Computed values

GGA-PBEsol predicts that intermetallic Fe2CuAl3 (P4/mmm, no. 123) has an elastic constant C13 of 125.5 GPa, an elastic constant C33 of 244.7 GPa, an elastic constant C44 of 127.1 GPa, a largest spin moment on one atom of 0.183 μB, a Poisson's ratio (Hill average) of 0.267 and a longitudinal speed of sound in a polycrystal of 7.027 km/s. r2SCAN meta-GGA gives WRh4Zn3 (P4/mmm) a bulk modulus of 222 GPa.